{"compound": "AuSBr", "space_group": "P21/c, no. 14", "method": "DFT-HSE06", "calculated band-gap energy [eV]": 1.87}
{"compound": "CrFe7", "space_group": "I4/mmm, no. 139", "method": "DFT-r2SCAN", "bare intraband plasma frequency ħω_p [eV]": 4.17, "unscreened plasma energy (minimum over polarisation directions) [eV]": 3.39, "ħω of the lowest plasmon [eV]": 9.10, "−ε′/ε″ (633 nm)": 0.12, "solar absorptance of an opaque sample [%]": 37, "visible light transmittance of a 10 nm film [%]": 17}
{"compound": "V6CrFe", "space_group": "C2/m", "method": "DFT-r2SCAN", "maximum integrated spin magnetization within an atomic sphere [μB]": 2.01}
{"compound": "Li2FePuO6", "space_group": "R3, no. 146", "method": "r²SCAN+U", "Nv at 300 K [cm^-3]": 3.2e+20, "separation of the two highest valence bands in the VBM spin channel [eV]": 0.00, "energy spacing ΔE between the α- and β-spin valence-band tops [eV]": 0.30}
{"compound": "Li3NdSb2", "space_group": "P-3m1, no. 164", "method": "r²SCAN with spin–orbit coupling", "remark": "The undoped crystal's own electrons and holes change the coefficient by 10 μV/K or more up to 10¹⁹ per cm³ at 300 K, up to 10²⁰ at 600 K and up to 10²⁰ at 900 K, and the second set's often at heavier doping and lower temperature too. Those values, of which some even have their sign reversed, hang on the overlap, and on giving electrons and holes the same relaxation time. r2SCAN can close a real gap. In the DFT code and without spin-orbit coupling, HSE06 gives these bands a gap of 0.07 eV", "Seebeck coefficient at zero doping and T = 300 K [μV K⁻¹]": -38, "Seebeck coefficient at zero doping and T = 600 K [μV K⁻¹]": -36, "Seebeck coefficient at zero doping and T = 900 K [μV K⁻¹]": -31}
{"compound": "Y6GeAs2Te3", "space_group": "C2/m", "method": "r²SCAN+rVV10", "EFG Vzz (Ge) [×10²¹ V/m²]": 0.86, "asymmetry parameter η of the Ge EFG tensor": 0.49, "Ge quadrupolar coupling constant CQ (absolute value) [MHz]": 4.05, "highest-frequency Ge NQR line [MHz]": 0.662, "EFG Vzz (As) [×10²¹ V/m²]": 0.81, "asymmetry parameter η of the As EFG tensor": 0.46}
{"compound": "CsSbH2Cl8", "space_group": "P-1, no. 2", "system": "hydrogen self-interstitial (H_{i})", "method": "r²SCAN+rVV10 with HSE06 band edges", "ZPL energy for hole capture by the 0 charge state [eV]": 2.15, "E_rel (h⁺ capture at q = 0) [eV]": 1.16, "emission peak energy for radiative hole capture in charge state 0 [eV]": 0.98, "full width at half maximum of the emission band at 300 K for hole capture at charge 0 [eV]": 0.62}
{"compound": "Sc4In3N7", "space_group": "I4/mmm, no. 139", "system": "I4/mmm-ordered, unlike-pair fraction 19%", "method": "DFT-r2SCAN", "E − E(I4mm ordering) [meV/atom]": -15.10}
{"compound": "HfCoSi", "space_group": "Pnma, no. 62", "method": "r²SCAN+rVV10+SOC", "mean density of states in a window of roughly ±0.4 eV centred on EF [states/eV per atom]": 0.640}
{"compound": "Yb5O4(SeO3)2Cl3", "space_group": "C2/m", "method": "DFT-r2SCAN", "electron effective mass along b [m0]": 19}
{"compound": "RuPdZnGa", "space_group": "F-43m, no. 216", "method": "MACE-MPA-0 (machine-learned potential)", "lowest ω_opt(Γ) (< 0 if imaginary) [cm⁻¹]": 151.2}
{"compound": "Sb2S3", "space_group": "P21/c, no. 14", "method": "r²SCAN and r²SCAN+rVV10", "highest polar LO phonon frequency [cm⁻¹]": 349}